Formula & Space group & Functional & Remark & Result \\
\hline
Mg2TeS & I-42d & r²SCAN+rVV10 shifted to the HSE06 gap & - & RI (long-wavelength limit) 2.17; clamped-ion dielectric permittivity ε(∞) 4.72; refractive index at a wavelength of 589 nm 2.28; long-wavelength birefringence 0.006; birefringence at 589 nm 0.005; ν$_d$ 15 \\
NaTm(SeO$_4$)$_2$ & No. 2 & r²SCAN shifted to the HSE06 gap & 4f levels left out & absorption threshold for vertical transitions at α = 1 μm⁻¹ 6.22 eV; calculated absorption onset energy minus bandgap 0.59 eV; absorption threshold for vertical transitions at α = 10 μm⁻¹ 6.81 eV; coefficient of direct absorption for 589 nm light 0.00 per μm; photovoltaic efficiency limit of a 0.5 μm film from direct optical transitions 0.0 % \\
Ce(IO3)2F2 & Pna21 & DFT-r2SCAN & - & 44 component of the elastic stiffness tensor in Voigt notation 22.2 GPa; 55 component of the elastic stiffness tensor in Voigt notation 8.9 GPa; 66 component of the elastic stiffness tensor in Voigt notation 10.0 GPa \\
Na2ZnSn2S6 & Fdd2 & r²SCAN+rVV10 & - & bulk modulus K 28 GPa \\